We ran r²SCAN+rVV10 on InGa3As3P (Pm, no. 6) and found that its unit-cell volume is 185.6 Å³ and its number of formula units Z is 1.
When Ti2MoCN2 (Imm2, no. 44) is calculated with PBE, the cell volume is 120.1 Å³, the number of formula units Z is 2 and the volume per atom is 10.01 Å³.